Simulation summary

With HSE06, we obtain for Fe7InC2 (Fm-3m) a cell volume V (Z = 4) of 478.0 Å³. Calculations on LuCo2As2 (I4/mmm) with HSE03 yield a volume of the conventional unit cell (Z = 2) of 153.1 Å³. Calculations on Sn₄Au₄EuSr (No. 99) with SevenNet-l3i5 (machine-learned potential) yield a unit cell volume of 258.8 Å³ and a number of atoms in the cell of 10. With r2SCAN, we obtain for TiZrN (No. 31) a unit cell volume (Z = 2) of 85.20 Å³. With r2SCAN+rVV10, we obtain for ordered SnTe₀.₈Se₀.₂ (No. 87) a unit cell volume (20 atoms) of 614.6 Å³. With r2SCAN+rVV10, we obtain for VNa₃S₂Se₂ (No. 42) a unit cell volume (32 atoms) of 729.6 Å³. With SCAN, we obtain for Al2BiAs (P-4m2) a unit cell volume of 108.1 Å³ and a number of atoms in the cell of 4. With PET-MAD-S 1.6 (machine-learned potential), we obtain for Si₃Sn (No. 12) a unit cell volume of 375.8 Å³ and a number of formula units Z of 4. With r2SCAN+U, we obtain for NiLiF₃ (No. 44) a unit cell volume (Z = 2) of 105.2 Å³ and a volume per atom of 10.52 Å³. Calculations on wurtzite AlAs (P63mc) with GFN1-xTB (tight binding) yield a cell volume of 86.75 Å³ and a number of atoms in the cell of 4. With r2SCAN, we obtain for CsPbF3 (R3c) a unit cell volume (hexagonal axes, Z = 6) of 662.1 Å³ and a volume per atom of 22.07 Å³. With HSE06, we obtain for LaScO₃ (lanthanum scandate) (No. 187) a unit-cell volume (5 atoms) of 92.61 Å³ and a volume per atom of 18.52 Å³. With LDA, we obtain for IF₅ (iodine pentafluoride) (No. 36) a unit-cell volume of 335.2 Å³, a number of formula units Z of 4 and a volume per atom of 13.96 Å³. With rVV10, we obtain for TiS₂ (titanium disulfide) (No. 194) a cell volume (Z = 2) of 118.0 Å³ and a volume per atom of 19.66 Å³. Calculations on TiZrHf₂O₈ (No. 8) with SevenNet-0 (machine-learned potential) yield a conventional cell volume of 331.3 Å³ and a number of formula units Z of 2. Calculations on NpH₂ (neptunium dihydride) (No. 225) with HSE06 (remark: not the ground state; doubtful: the cells may be in different spin or electronic states, so their differences needn't come from the stated change) yield a unit cell volume of 139.9 Å³ and a number of formula units Z of 4. Calculations on AlPOTeSe₂ (No. 1) with PBEsol yield a volume of the unit cell of 148.6 Å³, a number of atoms in the cell of 6 and a volume per atom of 24.76 Å³. Calculations on rhombohedral lanthanum aluminate with r2SCAN yield a unit cell volume (hexagonal axes) of 327.2 Å³ and a number of atoms in the cell of 30. Calculations on Hg₄Te₃Se (No. 215) with Stillinger-Weber (force field) yield a cell volume V of 258.0 Å³ and a number of formula units Z of 1. Calculations on Zn₃HgPb₂Te₆ (No. 156) with MACE-MPA-0 (machine-learned potential) yield a unit cell volume (12 atoms) of 434.6 Å³. Calculations on YGe₃ (No. 63) with vdW-DF-cx yield a cell volume of 322.6 Å³, a number of atoms in the cell of 16 and a volume per atom of 20.16 Å³. With r2SCAN+rVV10, we obtain for NbTi₁₄AlN₁₆Br₁₅Cl (No. 99) a unit cell volume of 997.4 Å³ and a number of atoms in the cell of 48. Calculations on NiSeO3F (P21/c) with PBE+U yield a cell volume of 309.6 Å³, a number of formula units Z of 4 and a volume per atom of 12.90 Å³. With HSE06, we obtain for anticotunnite sodium sulfide a conventional cell volume (12 atoms) of 254.5 Å³. Calculations on InTiSc₂O₆ (No. 146) with r2SCAN yield a unit cell volume (hexagonal axes, 30 atoms) of 353.6 Å³. Calculations on double perovskite BiNdSr₂O₆ with r2SCAN yield a cell volume V (20 atoms) of 311.8 Å³ and a volume per atom of 15.59 Å³. With LDA, we obtain for CdS (cadmium sulfide) (No. 152) (remark: doubtful) a unit cell volume of 115.4 Å³ and a number of formula units Z of 3. Calculations on Al₄CuRu (No. 123) with PET-OMAD-S (machine-learned potential) yield a unit cell volume of 96.87 Å³, a number of formula units Z of 1 and a volume per atom of 16.15 Å³. Calculations on ZnCu₂O₄ (No. 141) with MACE-MPA-0+D3(BJ) (machine-learned potential) yield a volume of the unit cell (Z = 4) of 316.6 Å³. With r2SCAN, we obtain for TiCu₂O₅ (No. 2) a unit cell volume (Z = 10) of 899.2 Å³ and a volume per atom of 11.24 Å³. Calculations on MgSO₄ (magnesium sulfate) (No. 31) with PET-OMAD-S (machine-learned potential) yield a conventional cell volume of 129.1 Å³ and a number of atoms in the cell of 12. With r2SCAN+D3(BJ), we obtain for ReNbS₄ (No. 2) a unit cell volume of 228.1 Å³ and a number of formula units Z of 2.